[MGGAC] NbPd2Cu (P4/mmm) (remark: doubtful: a missing or small moment may come from starting with too little spin, or none): net moment = 0.00 μB per atom
[vdW-DF-C09] CoMn2Cr (#225) (remark: doubtful): net moment = 1.23 μB per atom
[r2SCAN] Mn3Au5 (C2/m): net moment = 0.00 μB per atom
[r2SCAN+D3(BJ)-ATM] Cu3Rh2 (#139), at 16 gigapascals (remark: doubtful): net moment = 0.30 μB per atom
[r2SCAN] Ga3V2Ti3 (#71): net moment = 0.00 μB per atom
[r2SCAN] Hf2B2O7 (#2): net moment = 0.00 μB per atom
[r2SCAN+rVV10] Sn4LiTe5 (#139): net moment = 0.00 μB per atom
[r2SCAN] Al3NiSr (#107): net moment = 0.00 μB per atom
[r2SCAN] Zn7Ru (#225): net moment = 0.05 μB per atom
[HSE06] Ni2Co3 (#166): net moment = 1.50 μB per atom [experimental value: Co0.6Ni0.4 (alloy, Fm-3m): saturation moment per atom = 1.33 μB]
[r2SCAN] MoCuO3F2 (#11): net moment = 0.00 μB per atom
[r2SCAN] CdMn3Te4 (#215) (remark: not the ground state): net moment = 1.88 μB per atom
[r2SCAN+U] RhMnCuO6 (#15): net moment = 0.00 μB per atom
[r2SCAN] Cu2VHfGe4 (#99): net moment = 0.01 μB per atom
[r2SCAN+U+rVV10] Mn2IBrCl2 (R3m): net moment = 0.00 μB per atom
[r2SCAN] InCuPtNi (#47): net moment = 0.00 μB per atom
[r2SCAN] SnBeAg2Se4 (#82): net moment = 0.00 μB per atom
[r2SCAN] TiDy12Si11O41 (#8) (remark: 4f moments left out): net moment = 0.00 μB per atom
[r2SCAN] PdCrTi2 (#225): net moment = 0.00 μB per atom
[r2SCAN] In2Pu6C (#225): net moment = 3.81 μB per atom
[r2SCAN] MnTh2N3 (Immm): net moment = 0.00 μB per atom
[r2SCAN] Ce3RhPt2InPb2 (Amm2): net moment = 0.11 μB per atom
[revTPSS] FePdAs (P4/nmm): net moment = 0.81 μB per atom
[r2SCAN] Mn3Sb (Cmcm), on the lattice of Mn3As: net moment = 2.65 μB per atom